vacancy-ordered double perovskite rubidium hexabromoplatinate(IV)
functional: GGA-PBE
volume of the unit cell (Z = 4): 1242 Å³
volume per atom: 34.50 Å³

Ca3 Cd2 F1 H1 O5 (R$\bar{3}$m, No. 166)
functional: HSE06+D3
unit cell volume (hexagonal axes, 72 atoms): 902.2 Å³

Ge1 Li2 Te4 Zn1 (I$\bar{4}$2m, No. 121)
functional: r²SCAN+SOC
unit cell volume: 473.2 Å³
number of formula units Z: 2

Pt (platinum)
functional: GGA-PBEsol
conventional cell volume (4 atoms): 60.03 Å³

MAX-phase Ti$_{2}$GaN
functional: GGA-PBEsol
volume of the conventional unit cell (8 atoms): 101.3 Å³

C4 Mo35 (I4/mmm, No. 139)
functional: r²SCAN
cell volume: 1143 Å³
number of atoms in the cell: 78

inverse Heusler Mn$_{2}$RuSn
functional: HSE
unit-cell volume: 256.4 Å³
number of atoms in the cell: 16

SrThBr6 (C2/m)
functional: r²SCAN+rVV10
unit cell volume: 598.9 Å³
number of atoms in the cell: 16

W3MoS8 (P-6m2)
functional: PBE+D3(BJ)
volume of the unit cell: 208.8 Å³
number of atoms in the cell: 12

S10 Ta3 V1 (Pm, No. 6)
functional: GGA-PBEsol
cell volume (Z = 1): 369.7 Å³
volume per atom: 26.41 Å³

Ca1 Cu1 O1 Se1 (P4/nmm, No. 129)
functional: GGA-PBEsol
unit cell volume: 154.1 Å³
number of formula units Z: 2

B7 N4 P3 (I$\bar{4}$m2, No. 119)
functional: r²SCAN
cell volume V (Z = 2): 228.1 Å³

C1 Ge1 Si2 (Pmm2, No. 25)
functional: vdW-DF
unit cell volume: 66.72 Å³
number of formula units Z: 1

SnBe3S3Se (Pmm2)
functional: mBEEF
unit cell volume: 148.4 Å³
number of formula units Z: 1

ScTaO4 (C2/m)
functional: r²SCAN
cell volume: 328.0 Å³
number of atoms in the cell: 24

LaNiPdAs2 (I-4m2)
functional: HSE
unit cell volume: 182.1 Å³
number of formula units Z: 2

WMoV2O8 (Cmmm)
functional: PET-OMat-S (machine-learned potential)
remark: doubtful: it relaxed to a cell whose proportions differ from the given one's by over 8%
volume of the unit cell: 274.6 Å³
number of formula units Z: 2
volume per atom: 11.44 Å³

Cs1 H6 K1 O6 Pb1 (R3, No. 146)
functional: r²SCAN
unit cell volume (hexagonal axes): 541.7 Å³
number of atoms in the cell: 45

ZrRu2SiGe (I4mm)
functional: GGA-PBEsol
unit cell volume: 158.1 Å³
number of atoms in the cell: 10
volume per atom: 15.81 Å³

C3 Hf2 N1 Zr2 (R$\bar{3}$m, No. 166)
functional: GGA-PBE
cell volume V (hexagonal axes): 304.6 Å³
number of formula units Z: 3

enargite-type copper(I) tetrathiophosphate
functional: r²SCAN
volume of the conventional unit cell (16 atoms): 273.9 Å³

Mo1 S2 Se2 V1 (P$\bar{6}$m2, No. 187)
functional: PBE+D3(BJ)
unit-cell volume (6 atoms): 109.2 Å³

Ag3 Au2 Sn1 (C2, No. 5)
functional: HSE
cell volume V (Z = 2): 221.2 Å³

Ag23InBAs7S32 (P1)
functional: r²SCANh
unit cell volume: 1425 Å³
number of atoms in the cell: 64

Al1 As2 In2 P1 (P3m1, No. 156)
functional: HSE
unit cell volume (Z = 2): 307.0 Å³

Al1 As1 In4 P4 (R3m, No. 160)
functional: GFN1-xTB (tight binding)
unit cell volume (hexagonal axes): 767.4 Å³
number of formula units Z: 3
volume per atom: 25.58 Å³

MnCuAs (Pnma)
functional: r²SCAN
unit cell volume (12 atoms): 181.9 Å³

Cu1 Ti3 (Pm$\bar{3}$n, No. 223)
functional: PET-MAD-S 1.6 (machine-learned potential)
unit cell volume (Z = 2): 122.9 Å³

In$_{2}$S$_{3}$ (diindium trisulfide) (Fddd, No. 70)
functional: r²SCAN+D3(BJ)-ATM
volume of the conventional unit cell (Z = 16): 1816 Å³

Ba2 O6 Sn1 Ti1 (Fm$\bar{3}$m, No. 225)
functional: LDA
volume of the unit cell: 516.7 Å³
number of formula units Z: 4

BaSi2 (P6/mmm)
functional: PET-OMAD-S (machine-learned potential)
volume of the conventional unit cell: 73.23 Å³
number of atoms in the cell: 3

TlCl (thallium monochloride) (Pm$\bar{3}$m, No. 221)
functional: r²SCAN
cell volume V: 56.40 Å³
number of formula units Z: 1
volume per atom: 28.20 Å³